In experiments on ILiO3 (P63), the refractive index is 1.72 (single crystal, along c). In experiments on ILiO3 (hexagonal, P63), the refractive index is 1.8875 (single crystal, at 589 nm, in the basal plane, 298 K). Calculations on β-ILiO₃ with r2SCAN shifted to the HSE06 gap yield a refractive index at 589 nm (across c) of 1.86 and a refractive index at 589 nm (along c) of 1.94. With r2SCAN+rVV10 shifted to the HSE06 gap, we obtain for Ca₂Se₄Sn in #62 a refractive index at 589 nm (along a) of 2.43, a refractive index at 589 nm (along b) of 2.40 and a refractive index at 589 nm (along c) of 2.56. With r2SCAN+rVV10 shifted to the HSE06 gap, we obtain for Bi₂ClIO₂ in #99 a refractive index at 589 nm (across c) of 2.72 and a refractive index at 589 nm (along c) of 2.50. With r2SCAN shifted to the HSE06 gap, we obtain for Mg₅P₄Rb₂ in #63 a refractive index at 589 nm (along a) of 2.81, a refractive index at 589 nm (along b) of 2.85 and a refractive index at 589 nm (along c) of 2.82. Calculations on BiO₁₂Sr₃V₃ in #12 with r2SCAN shifted to the HSE06 gap + spin-orbit coupling yield a refractive index at 589 nm (at 10° from a) of 2.13, a refractive index at 589 nm (along b) of 2.16 and a refractive index at 589 nm (at 37° from c) of 2.18. Calculations on C4H4BrN2NaO3 in C2/c with r2SCAN+rVV10 shifted to the HSE06 gap yield a refractive index at 589 nm (along b) of 1.62, a refractive index at 589 nm (perpendicular to the bc plane) of 1.75 and a refractive index at 589 nm (along c) of 1.82. With r2SCAN shifted to the HSE06 gap, we obtain for Ag₂CrF₈ in #2 a refractive index at 589 nm (at 20° from c) of 4.04, a refractive index at 589 nm (at 40° from b) of 3.22 and a refractive index at 589 nm (nearly perpendicular to the bc plane) of 6.72. Calculations on C8H12MgN2O8 in P21/c with r2SCAN+rVV10 shifted to the HSE06 gap yield a refractive index at 589 nm (nearly perpendicular to the ab plane) of 1.57, a refractive index at 589 nm (at 8° from a) of 1.68 and a refractive index at 589 nm (along b) of 1.77. With r2SCAN shifted to the HSE06 gap, we obtain for Ag₃F₁₄Zr₂ in #2 a refractive index at 589 nm (at 32° from c) of 1.59, a refractive index at 589 nm (at 54° from a) of 1.80 and a refractive index at 589 nm (at 45° from b) of 2.14. With r2SCAN shifted to the HSE06 gap, we obtain for CdH₆Na₄ in #9 a refractive index at 589 nm (at 20° from a) of 1.69, a refractive index at 589 nm (at 43° from c) of 1.71 and a refractive index at 589 nm (along b) of 1.71. Calculations on AmBa₂O₆Ta in #148 with r2SCAN shifted to the HSE06 gap yield a refractive index at 589 nm (across c) of 2.07 and a refractive index at 589 nm (along c) of 2.06. With r2SCAN shifted to the HSE06 gap, we obtain for Ag₂O₃Ti in #15 a refractive index at 589 nm (perpendicular to the bc plane) of 2.47, a refractive index at 589 nm (along c) of 2.48 and a refractive index at 589 nm (along b) of 2.57. With r2SCAN shifted to the HSE06 gap, we obtain for O₄SeSiY₂ in #57 a refractive index at 589 nm (along a) of 2.25, a refractive index at 589 nm (along b) of 2.24 and a refractive index at 589 nm (along c) of 2.21. With r2SCAN+rVV10 shifted to the HSE06 gap, we obtain for Br₈CsGa₂Tl in #148 a refractive index at 589 nm (across c) of 1.90 and a refractive index at 589 nm (along c) of 1.89. Calculations on C12H16NiO2S8 in P-1 with r2SCAN+rVV10 shifted to the HSE06 gap yield a refractive index at 589 nm (at 46° from a) of 1.86, a refractive index at 589 nm (at 23° from b) of 1.87 and a refractive index at 589 nm (at 22° from c) of 2.31. Calculations on AgCuSe₃Ti in #11 with r2SCAN shifted to the HSE06 gap yield a refractive index at 589 nm (along b) of 3.69, a refractive index at 589 nm (at 33° from a) of 3.63 and a refractive index at 589 nm (at 49° from c) of 4.56.